Computed values

Compound, Symmetry, Functional, Result
Cs2Fe(SO4)2, "C2/m, monoclinic", r²SCAN, conventional cell volume 466.2 Å³; number of formula units Z 2; volume per atom 17.93 Å³
BeZn3Se4, "I-42m, tetragonal", PET-MAD-S 1.6 (machine-learned potential), unit cell volume (16 atoms) 339.2 Å³
AuCl3, P21/c, rev-vdW-DF2, volume of the unit cell (Z = 4) 421.5 Å³
Sc2GeSe4, "C2/m, monoclinic", r²SCAN, cell volume 343.5 Å³; number of formula units Z 2
TaNb2Bi3, I41md, MACE-MPA-0 (machine-learned potential), unit cell volume (24 atoms) 549.5 Å³; volume per atom 22.90 Å³
Ru2AlSi, "Fm-3m, cubic", rev-vdW-DF2, unit cell volume (16 atoms) 206.0 Å³; volume per atom 12.87 Å³
Pb3S2Se, "C2/c, monoclinic", HISS+SOC, volume of the unit cell (24 atoms) 650.9 Å³; volume per atom 27.12 Å³
NdN, Fm-3m, vdW-DF3-opt2, cell volume (8 atoms) 135.2 Å³; volume per atom 16.90 Å³